Calculated properties

compound  symmetry  case  theory  remark  result
monoclinic FrRbK2Br2Cl2  P2/m, No. 10  -  r2SCAN meta-GGA  -  average volume per atom 39 Å3/atom
orthorhombic HfP2S7  Fddd, No. 70  -  r2SCAN+rVV10  -  first-order pressure coefficient of the electronic gap -58.4 meV/GPa; calculated dE_g/d ln V 1.06 eV; calculated aV (lowest direct gap) 3.06 eV; bulk modulus B 18.1 GPa
orthorhombic Hg6ZnCd5Se4Te8  Fmm2, No. 42  -  Stillinger-Weber (force field)  -  average volume per atom 31 Å3/atom
monoclinic Bi4Sb2S9  C2/c, No. 15  -  r2SCAN+rVV10  -  average volume per atom 28 Å3/atom
tetragonal SrAu6Zn  P4/mmm, No. 123  -  r2SCAN meta-GGA  -  shortest Au–Zn bond length 2.62 angstrom; dNN(Au–Au) 2.68 angstrom; shortest Sr–Au bond length 3.19 angstrom
orthorhombic potassium metatitanate  Cmcm, No. 63  point defect O(i)  r2SCAN with HSE06 band edges  further charges may be stable  ZPL position for hole capture by a center of charge -1 2.98 eV; E_rel (h⁺ capture at q = -1) 2.45 eV
orthorhombic Sc3Mn4Ge4  Immm, No. 71  -  r2SCAN meta-GGA  -  number of 4p electrons per germanium atom in filled states 3.5; germanium 4p band centre (filled states only, Fermi level at zero) -3.14 eV
hexagonal Sc2RuGa3  P63/mmc, No. 194  -  r2SCAN meta-GGA  -  Sc-3d N(EF) per eV per Sc atom 0.94; Ru-4d N(EF) per eV per Ru atom 0.58; Ga-4s N(EF) per eV per Ga atom 0.029; Ga-4p N(EF) per eV per Ga atom 0.26